Computed values

Calculations on monoclinic Ga2ZnTe2Se2 (No. 5) with r²SCAN+rVV10 yield a formation energy of -0.58 eV per atom.

Calculations on TlGaF4 (P4/mmm) with PET-MAD-S 1.6 (machine-learned potential) yield a formation energy of -2.63 eV per atom.

Calculations on monoclinic PtLa2Si2 (No. 12) with r²SCAN yield a formation energy of -1.01 eV per atom.

Calculations on orthorhombic molybdenum dioxide (MoO2) (No. 60) (non-spin-polarized) with r²SCAN+rVV10 yield a formation energy of -2.11 eV per atom. When MoO2 (P21/c) is measured, the formation enthalpy is -587.85 kJ/mol (298 K).

With GGA-PBEsol, we obtain for orthorhombic zirconium diselenide (ZrSe2) (No. 29) a formation energy of -1.24 eV per atom.

With PET-OMat-S (machine-learned potential), we obtain for rhombohedral AlIn4As4Sb (No. 160) a formation energy of -0.22 eV per atom.

Calculations on orthorhombic Sn3Se4 (No. 55) with PET-MAD-S 1.6 (machine-learned potential) (remark: doubtful: it relaxed to a cell whose proportions differ from the given one's by over 8%) yield a formation energy of -0.41 eV per atom.

With WC, we obtain for tetragonal Ba2SeH2 (No. 139) a formation energy of -1.11 eV per atom.

Calculations on C14 ScMn2 (P63/mmc) with PET-OMATPES (a learned potential that was trained on r²SCAN), at its own relaxed structure and not DFT's yield a formation energy of -0.18 eV per atom.

Calculations on CdAl4O7 (C2/c) with r²SCAN+D4 yield a formation energy of -2.98 eV per atom.

Calculations on CsRbLi2Br3Cl (Amm2) with rSCAN (remark: doubtful: it includes the strain energy of another functional's geometry) yield a formation energy of -1.99 eV per atom.

With r²SCAN+rVV10, we obtain for monoclinic lanthanum sulfide chloride (LaSCl) (No. 14) a formation energy of -2.68 eV per atom.